First-principles data

Zr5GeSb3(10-10) slab (P6_3/mcm, hexagonal) by the study of adsorption in HSE06+D4 (starting from r²SCAN's structures) -> ΔE_ads of H (HSE06-D4) -1.19 eV, HSE06-D4 adsorption energy of OH -2.17 eV, hydrogen adsorption energy minus OH adsorption energy from HSE06 with the D4 dispersion correction 0.97 eV
Ca3Au4Ga7(123) slab (Immm, orthorhombic) by the study of adsorption in HSE06+D4 (starting from r²SCAN's structures) -> ΔE_ads of H (HSE06-D4) -0.253 eV, HSE06-D4 adsorption energy of CO -0.52 eV, hydrogen adsorption energy minus CO adsorption energy from HSE06 with the D4 dispersion correction 0.27 eV